Measurements on LiTmS2 (R-3m) find a = 3.829, c = 18.48 Å (α-NaFeO2 type, X-ray diffraction). LiTmS2 (R-3m) was studied in DFT (PBEsol), where its D_calc equals 5.237 g cm⁻³, its mean nearest-neighbour (NN) spacing equals 2.669 Å, its lattice parameter a equals 3.831 Å, its lattice parameter c equals 17.96 Å and its average Li-site bond length (6 nearest neighbors) equals 2.667 Å.
Within HSE06 hybrid DFT, SrY4Se5 (C2/m) is found to have a calculated band gap of 0.00 eV.
Within rev-vdW-DF2, an isolated sheet of ordered Sn0.5Ge0.5Te (2L, twist angle 0°, Sn aligned over a subsurface Te atom) is found to have a density of states N(E) averaged over approximately EF ± 0.2 eV of 0.259 states/eV per atom and a bilayer binding energy of 0.417 J/m².
Within r2SCAN+U shifted to the HSE06 gap, FeAu2InO6 (C2/c) is found to have a calculated energy difference ΔE (absorption onset minus band gap) of 0.23 eV, an absorption threshold for vertical transitions at α = 10 μm⁻¹ of 3.40 eV, a 589 nm absorption coefficient due to k-conserving transitions of 0.00 per μm and a photovoltaic efficiency limit of a 0.5 μm film from direct optical transitions of 11.0 %.
Within DD-r2SCANH with spin-orbit coupling, YHf2ZrN5 (Cmcm) is found to have a calculated band gap of 1.14 eV.
Within r2SCAN meta-GGA, Rb2WAs2O9 (P-1) is found to have an arsenic 4p occupation number per atom of 1.2, a mean energy of the filled arsenic 4p states measured from the valence band edge of -4.42 eV, an oxygen 2p occupation number per atom of 4.9 and a mean energy of the filled oxygen 2p states measured from the valence band edge of -2.05 eV.
GaAlAsSb (P3m1) was studied in DFT (PBEsol), where its Voigt–Reuss–Hill shear modulus equals 34.06 GPa, its Young's modulus E in the Hill approximation equals 86.11 GPa, its C11 equals 112.2 GPa, its C12 equals 40.72 GPa and its C13 equals 28.29 GPa.
Within r2SCAN with HSE06 band edges, interstitial O in Na2LuMoO4(PO4) (Ibca) is found to have a N_unpaired (q = +2) of 0.00, a N_unpaired (q = +1) of 1, a N_unpaired (q = 0) of 0.00, a N_unpaired (q = -1) of 1 and a N_unpaired (q = -2) of 0.00.
Li2IrIn (F-43m) was studied in r2SCAN meta-GGA, where its imaginary part of the interband dielectric function at 3 eV equals 7.3 and its imaginary part of the interband dielectric function at 5 eV equals 3.0.
Within r2SCAN+rVV10, trigonal germanium dioxide (10-10) deposited on chalcopyrite CuBS2(103) is found to have an ideal work of separation (W_sep) of 1.09 J/m², a smallest cross-interface atomic separation of 1.33 Å and an interface dipole of 1.23 eV.
AuInTe2 (I-42m) was studied in r2SCAN+rVV10 and r2SCAN, where its elastic constant C11 equals 36.3 GPa, its elastic constant C12 equals 32.1 GPa, its elastic constant C13 equals 10.7 GPa, its elastic constant C33 equals 33.5 GPa, its elastic constant C44 equals 4.8 GPa and its elastic constant C66 equals 35.8 GPa.
Within r2SCAN+SOC, elpasolite Cs2KScCl6 (Fm-3m) is found to have a spin splitting ΔEVB of 0.00 meV, a valence-band spin-splitting coefficient α of 0.00 eV Å, a conduction band spin-splitting energy of 0.00 meV and a conduction-band spin-splitting coefficient α of 0.00 eV Å.